According to DFT-r2SCAN, K2N2SO5 (Pnma) has a conventional cell volume of 562.4 Å³ and a number of formula units Z of 4.
According to DFT-PBEsol, BaTiP2 (C2/m) has a unit cell volume of 173.9 Å³ and a number of formula units Z of 2.
At the DFT-PBEsol level, VGe2 (I4/mmm) shows a volume of the unit cell (6 atoms) of 86.04 Å³.
At the DFT-PBEsol level, Al2CO (aluminum monoxycarbide) (R-3m) shows a cell volume (hexagonal axes) of 239.1 Å³ and a number of atoms in the cell of 24.
At the DFT-PBEsol level, LuAlTa2O8 (Imm2) shows a unit cell volume of 276.9 Å³ and a number of formula units Z of 2.
According to DFT-r2SCAN, ScAgCuIn (F-43m) has a unit cell volume (Z = 4) of 283.0 Å³.
At the DFT-r2SCAN level, La2Ni4CuGe3 (P4mm) shows a unit cell volume (Z = 1) of 170.6 Å³.
At the DFT-PBE level, AgSn3 (P-6m2) shows a conventional cell volume of 101.3 Å³, a number of atoms in the cell of 4 and a volume per atom of 25.33 Å³.